Calculated properties

r2SCAN, harmonic run on CaBAsO₅ (#144) finished: upper-to-lower edge frequency ratio of the lowest phonon band gap (r2SCAN, 1 if no gap) = 1.03, zero-point energy (r2SCAN) = 89.9 meV per atom, S_vib(298 K, r2SCAN) = 131.2 J/(mol K)
r2SCAN+rVV10, harmonic run on AgScS2 (P-3m1), element: Ag finished: upper-to-lower edge frequency ratio of the lowest phonon band gap (r2SCAN, 1 if no gap) = 1, zero-point energy (r2SCAN) = 34.3 meV per atom, S_vib(298 K, r2SCAN) = 135.6 J/(mol K), r2SCAN Ag-projected mean phonon frequency ⟨ω⟩ = 59 cm⁻¹, mean force constant of Ag (r2SCAN) = 29 N/m, r2SCAN rms vibrational amplitude of Ag per Cartesian direction at 0 K = 0.0562 Å
DFT (r2SCAN) run on GdAsO (Imm2) finished: E above hull = 0.0 meV per atom, E_coh = 5.72 eV atom⁻¹, DOS(E_F) = 0.11 per eV per atom, Sommerfeld parameter γ from the bare DOS at E_F = 0.78 mJ/(mol K²), density ρ = 7.20 g/cc
DFT (r2SCAN) run on Sr2La2MgRuO8 (P-1) finished: E above hull = 19 meV per atom, E_coh = 5.92 eV atom⁻¹, DOS(E_F) = 0.14 per eV per atom, Sommerfeld parameter γ from the bare DOS at E_F = 4.5 mJ/(mol K²), density ρ = 6.11 g/cc
PBEsol+DMFT run on Rh₂MnSe₆ (#2) finished: Sommerfeld coefficient γ = 35.964 mJ/(mol K²)
DFT (r2SCAN) run on In7Bi (Fm-3m) finished: E_coh = 2.35 eV atom⁻¹, DOS(E_F) = 0.43 per eV per atom, Sommerfeld parameter γ from the bare DOS at E_F = 8.16 mJ/(mol K²), density ρ = 7.68 g/cc, formation energy E_f calculated with spin–orbit coupling (SOC) = 0.029 eV atom⁻¹
DFT-PBEsol run on rock-salt GaP (#225) finished: mean coefficient of linear thermal expansion at T = 300 K = 19.12 ppm/K, mode-averaged Grüneisen parameter at T = 300 K = 2.366, heat capacity C_p at 300 K = 49.98 J/(mol K), S_298.15 = 70.28 J/(mol K) [measured: GaP (F-43m): Grüneisen parameter 0.76 (high-temperature value, thermal expansion), heat capacity 44.11 J/(mol K) (298.15 K), standard entropy 12.5 cal/(mol K) (298 K); GaP (zincblende, F-43m): linear thermal expansion coefficient 5.3 10⁻⁶/K (300 K)]
PBEsol+DMFT run on FeGe2 (I4/mcm), +0.75% uniaxial strain along [001] finished: Sommerfeld coefficient γ = 31.53 mJ/(mol K²)